Al5P4As (R-3m) / HSE12s / volume of the conventional unit cell (hexagonal axes): 489.4 Å³ / number of formula units Z: 3
La4SSe5 (Immm) / r2SCAN / volume of the conventional unit cell: 630.6 Å³ / number of formula units Z: 2
HgZn4STe4 (R3m) / PET-OMat-S (machine-learned potential) / volume of the conventional unit cell (hexagonal axes): 870.2 Å³ / number of formula units Z: 3 / volume per atom: 29.01 Å³
ordered In0.25Al0.75Sb (P3m1) / LDA / volume of the conventional unit cell: 237.2 Å³ / number of atoms in the cell: 8 / volume per atom: 29.65 Å³
AgPt2Zn (I-4m2) / MS2 / volume of the conventional unit cell: 119.7 Å³ / number of atoms in the cell: 8
In4Al5Ga3P6As6 (P1) / PET-OMAD-S+D3(BJ) (machine-learned potential) / volume of the conventional unit cell: 540.0 Å³ / number of formula units Z: 1
CoNi (I41/amd) / r2SCAN / volume of the conventional unit cell (8 atoms): 84.88 Å³ / volume per atom: 10.61 Å³
LiSc2NbO6 (P2_1/c) / SevenNet-0 (machine-learned potential) / volume of the conventional unit cell (20 atoms): 229.3 Å³
Cd4SSe2Te (Pm) / SCAN / volume of the conventional unit cell: 233.3 Å³ / number of formula units Z: 1 / volume per atom: 29.17 Å³
Ti2N2S (P-3m1) / TM / volume of the conventional unit cell (Z = 1): 60.59 Å³ / volume per atom: 12.12 Å³
BiSeO2 (Pc) / r2SCAN+rVV10 / volume of the conventional unit cell (48 atoms): 869.8 Å³ / volume per atom: 18.12 Å³
CdZn2Se3 (P3m1) / Stillinger-Weber (force field) / volume of the conventional unit cell: 145.8 Å³ / number of formula units Z: 1
Y2ScGaN4 (R3m) / MACE-MPA-0 (machine-learned potential) / volume of the conventional unit cell (hexagonal axes): 303.3 Å³ / number of formula units Z: 3
defect chalcopyrite HgIn2Se4 / r2SCAN+rVV10 / volume of the conventional unit cell: 399.8 Å³ / number of formula units Z: 2
Zr7Mo (P4/mmm) / r2SCAN / volume of the conventional unit cell: 174.6 Å³ / number of formula units Z: 1 / volume per atom: 21.83 Å³
LiInSi2O6 pyroxene / r2SCAN / volume of the conventional unit cell: 450.9 Å³ / number of formula units Z: 4